Computed values

BaZnPb2 in I4/mmm by r2SCAN meta-GGA -> unit cell volume 481.0 Å³, number of formula units Z 4
MoCd4 in Im-3m by DFT-LDA -> unit cell volume 244.2 Å³, number of formula units Z 2, volume per atom 24.42 Å³
monoclinic Au$_2$P$_2$Se$_3$O in Cm by rVV10 -> unit cell volume 365.6 Å³, number of formula units Z 2
cubic CdGe$_{52}$Te in F$\bar{4}$3m by r²SCANh -> unit cell volume (216 atoms) 5009 Å³
orthorhombic BaSrTi$_2$O$_6$ in Pmm2 by PET-OMAD-S (machine-learned potential) -> unit cell volume (10 atoms) 122.4 Å³
LaAuS2 in Pnnm by HSE06 hybrid DFT -> unit cell volume 205.9 Å³, number of atoms in the cell 8
hexagonal CsRbK$_4$Bi$_2$ in P$\bar{6}$m2 by r²SCAN+rVV10 -> unit cell volume 385.1 Å³, number of atoms in the cell 8
rhombohedral KZn₂(BO₃)Cl₂ in R32 by HSE06 hybrid DFT -> unit cell volume (hexagonal axes) 571.0 Å³, number of formula units Z 3
orthorhombic WOs$_3$ in Pmmn by DFT (PBEsol) -> unit cell volume (Z = 2) 114.6 Å³, volume per atom 14.32 Å³
monoclinic Li$_5$Si$_2$B$_{12}$ in C2 by r2SCAN meta-GGA -> unit cell volume (76 atoms) 784.3 Å³, volume per atom 10.32 Å³
tetragonal BaLaFe$_2$O$_5$ in P4/mmm by r2SCAN meta-GGA -> unit cell volume (Z = 1) 120.7 Å³, volume per atom 13.41 Å³
monoclinic Ba$_2$CaPbSe$_4$ in P2/m by DFT (PBEsol) -> unit cell volume (8 atoms) 247.0 Å³, volume per atom 30.87 Å³